Simulation summary

r2SCAN+rVV10 predicts that a neutral vacancy on the zinc sublattice (V_Zn) in orthorhombic ZnSiN₂ (Zn-rich) has a defect formation energy of 5.36 eV.
DFT (r2SCAN) gives Sc3PbB [Pm-3m] an interband ε2 (0.5 eV) of 18, an interband ε2 (0.75 eV) of 14, an interband ε2 (1 eV) of 15, an interband ε2 (1.25 eV) of 20, an interband ε2 (1.5 eV) of 21 and an interband ε2 (2 eV) of 18.
DFT (r2SCAN) gives SnTiSi [C2/c] a bulk modulus of 71 GPa.
r2SCAN+rVV10 gives Ru-99 Mossbauer data on RuLaSb₃ [Pbcm] an isomer shift against Ru metal (Ru) of -0.63 mm/s, a quadrupole coupling (Ru) of 0.16 mm/s, a field gradient Vzz (Ru) of 2.08 ×10²¹ V/m² and a field gradient's asymmetry (Ru) of 0.64.
DFT (r2SCAN) gives Cd₂BaSb₂ [Pnma] (temperature: 300) a lattice thermal conductivity along c at 300 K by the Boltzmann equation in r2SCAN of 0.51 W/(m K).
DFT (r2SCAN) gives amorphous (Al₂O₃)₀.₂₇₃(SiO₂)₀.₃₄₇(CaO)₀.₃₂(B₂O₃)₀.₀₆ (remark: a learned potential made the glass) a static dielectric constant of 7.638.
RPA@PBEsol gives Fe₂P [I4/mcm] (remark: doubtful: it includes the strain energy of another functional's geometry) an energy of formation of -0.17 eV per atom. As measured, Fe2P (P-62m) has a formation enthalpy of -160.3 kJ/mol, or -0.5538 eV/atom (298 K, relative to white phosphorus).
hybrid DFT (HSE06) gives a nitrogen dopant on an oxygen site (N_O) in β-Y₂Si₂O₇ [C2/m] (site 2c at 0 0 0.5) a transition level above valence band (+1/0) of 1.35 eV, a transition level below conduction band (+1/0) of 5.25 eV, a transition level above valence band (0/-1) of 2.78 eV and a transition level below conduction band (0/-1) of 3.82 eV.